Calculated properties

compound, space group, system, functional, result
HZO, Pc, "Sc_Hf–Y_Hf complex, ordered alloy structure", DFT (r2SCAN), transition level (0/−2) above E_v 0.16 eV
ZnAlPSe, R3m, "C_P, at the chemical potential limit most favorable to the defect", r2SCAN with HSE06 band edges, formation energy at the VBM for charge state 0 2.64 eV; formation energy at the VBM for charge state -1 2.73 eV
AgAlTeSe, Cc, -, r2SCAN and r2SCAN+rVV10, refractive index with the optical electric field at polar angle 20° from the z-axis and azimuthal angle 180° from the x-axis 2.593; index of refraction for b-polarized light 2.647; refractive index with the optical electric field at polar angle 70° from the z-axis and azimuthal angle 0° from the x-axis 2.652
Sr2PdCuGa4, Amm2, -, DFT (r2SCAN), calculated energy band gap 0.00 eV
YIr4Ga6, P-6m2, -, DFT (r2SCAN), unscreened intraband plasma energy 4.35 eV; minimum Drude plasma frequency over polarization directions 3.21 eV; lowest plasmon excitation energy 17.77 eV; −Re(ε)/Im(ε) at a wavelength of 633 nm 0.09; opaque-surface solar absorptance α_sol 38 %; daylight transmittance of a 10 nm film 24 %
MgCdHg2Te4 (magnesium cadmium mercury telluride), P-42m, -, vdW-DF3-opt2, modulus of rigidity (Hill average) 11.99 GPa; Young's modulus E in the Hill approximation 32.51 GPa; stiffness matrix element C11 47.35 GPa; stiffness matrix element C12 33.12 GPa; stiffness matrix element C13 32.78 GPa
Zn2InRuO6 (zinc indium ruthenium oxide), C2/c, -, DFT (r2SCAN), shear modulus μ 52.4 GPa; Young modulus 142 GPa; Poisson ratio (ν) 0.35; crystal density 6.18 g/cm^3; incompressibility K 154 GPa; universal anisotropy index A^U 0.84
RbTlCu2Br4 (rubidium thallium copper bromide), I222, -, r2SCAN shifted to the HSE06 gap + spin-orbit coupling, refractive index n (λ → ∞) 1.97; high-frequency dielectric constant 3.89; RI at 589 nm 2.05; Δn (long-wavelength limit) 0.033; birefringence at 589 nm 0.028; Abbe number V_d 17